Computed values

Within DFT-r2SCAN, Cd4TeSSe2 (space group Cm) is found to have a unit cell volume of 472.2 Å³ and a number of formula units Z of 2.
Within DFT-r2SCAN, monoclinic Bi₄Se₃SI₄ (space group Pm) is found to have a unit cell volume (Z = 1) of 414.6 Å³.
Within MACE-MPA-0 (machine-learned potential), orthorhombic La₂Cu₂AlInGa₄ (space group Pmm2) is found to have a unit-cell volume (10 atoms) of 203.3 Å³.
Within SevenNet-0 (machine-learned potential), orthorhombic Ge₂SnSiO₈ (space group Pmmm) is found to have a unit-cell volume of 120.8 Å³ and a number of atoms in the cell of 12.
Within DFT-r2SCAN, tetragonal Mg₄Ag₅Bi (space group P4/mmm) is found to have a volume of the conventional unit cell (10 atoms) of 193.7 Å³.
monoclinic CsInAs (space group C2/m) was studied in MACE-MPA-0 (machine-learned potential), where its volume of the conventional unit cell (Z = 4) equals 440.7 Å³ and its volume per atom equals 36.73 Å³.
hexagonal Au₂CuSn₃ (space group P6̄m2) was studied in MACE-MPA-0 (machine-learned potential), where its unit cell volume equals 268.5 Å³ and its number of atoms in the cell equals 12.
Within MACE-MPA-0 (machine-learned potential), V2S5 (space group Cmmm) is found to have a unit cell volume (Z = 2) of 301.1 Å³.
Within vdW-DF2, tetragonal Ge₅S₂Se₃ (space group I4/mmm) is found to have a unit cell volume of 498.8 Å³ and a number of formula units Z of 2.
Within DFT-PBE, orthorhombic Fe₃Co₂Ni (space group Cmmm) is found to have a cell volume V (Z = 2) of 137.7 Å³.
Within PBE+U, cubic Mn₃SbF₁₂ (space group Im3̄m) is found to have a unit cell volume (32 atoms) of 539.8 Å³.
tetragonal Ti₅Ir₄Al (space group P4/mmm) was studied in DFT-r2SCAN, where its cell volume V equals 151.1 Å³, its number of atoms in the cell equals 10 and its volume per atom equals 15.11 Å³.
trigonal PdAgCu (space group P3m1) was studied in HSEsol+SOC, where its unit cell volume (3 atoms) equals 43.02 Å³.
orthorhombic WPt₆Ti₅ (space group Cmmm) was studied in DFT-r2SCAN, where its unit cell volume equals 365.6 Å³ and its number of atoms in the cell equals 24.
tetragonal HfTa₂Fe₃ (space group P4/mmm) was studied in PET-OMat-S (machine-learned potential), where its cell volume equals 88.53 Å³ and its number of formula units Z equals 1.
orthorhombic AgSbSe (space group Pmn2₁) was studied in DFT-r2SCAN, where its volume of the unit cell (Z = 2) equals 151.6 Å³.
cubic Ho₃ScO₆ (space group Ia3̄) was studied in DFT-r2SCAN, where its unit cell volume equals 1111 Å³, its number of atoms in the cell equals 80 and its volume per atom equals 13.89 Å³.
rhombohedral In₂Ga₃Sb₅ (space group R3m) was studied in DFT-r2SCAN, where its cell volume (hexagonal axes) equals 942.3 Å³, its number of formula units Z equals 3 and its volume per atom equals 31.41 Å³.
AlGa3P4 (space group P-43m) was studied in PET-OMat-S (machine-learned potential), where its volume of the conventional unit cell equals 167.0 Å³ and its number of formula units Z equals 1.
tetragonal NaN₃ (space group I4/mcm) was studied in DFT-r2SCAN, where its unit cell volume (32 atoms) equals 406.1 Å³ and its volume per atom equals 12.69 Å³.
tetragonal CeSn (space group I4₁/amd) was studied in MACE-MPA-0 (machine-learned potential), where its conventional cell volume (Z = 4) equals 217.5 Å³.
tetragonal Ti₂IrCuGe₂ (space group I4̄2d) was studied in DFT-HSE06, where its cell volume (Z = 4) equals 394.1 Å³ and its volume per atom equals 16.42 Å³.
orthorhombic Ca₄Ga₃Ge (space group Pmm2) was studied in DFT-r2SCAN, where its conventional cell volume equals 207.1 Å³, its number of formula units Z equals 1 and its volume per atom equals 25.89 Å³.
monoclinic Ga₂BNP₂ (space group Cm) was studied in vdW-DF2, where its cell volume (Z = 2) equals 185.0 Å³.
Within DFT-HSE06, monoclinic Pb₄Se₂TeS (space group Cm) is found to have a unit-cell volume of 478.5 Å³ and a number of formula units Z of 2.
Within GFN1-xTB (tight binding), rhombohedral In₃Al₄P₃As₄ (space group R3m) is found to have a cell volume V (hexagonal axes, Z = 3) of 987.2 Å³.
Within r2SCAN+rVV10, orthorhombic InGaBr₂ (space group Pmma) is found to have a unit-cell volume of 231.1 Å³ and a number of formula units Z of 2.
rhombohedral ScCl₃ (space group R3̄) was studied in r2SCAN+D3(BJ), where its conventional cell volume (hexagonal axes, 24 atoms) equals 617.5 Å³.
tetragonal BaCaTe₂ (space group P4/mmm) was studied in DFT-PBEsol, where its cell volume V equals 148.9 Å³ and its number of formula units Z equals 1.
Within MACE-MPA-0 (machine-learned potential), hexagonal La₂ScAlO₆ (space group P6̄m2) is found to have a conventional cell volume of 145.4 Å³ and a number of atoms in the cell of 10.
Within HSE06+D3(BJ), PdNiTe4 (space group P2/m) is found to have a volume of the conventional unit cell (Z = 1) of 131.3 Å³ and a volume per atom of 21.89 Å³.
hexagonal CoNiPd₂ (space group P6̄m2) was studied in EAM (force field), where its unit cell volume (8 atoms) equals 105.8 Å³ and its volume per atom equals 13.23 Å³.